1. V2Rh5Pt in Amm2: DFT (r2SCAN) shear modulus μ 133 GPa, elastic modulus (E) 344 GPa, ν 0.29, theoretical density 12.4 g cm⁻³, bulk modulus 279 GPa, universal anisotropy 0.20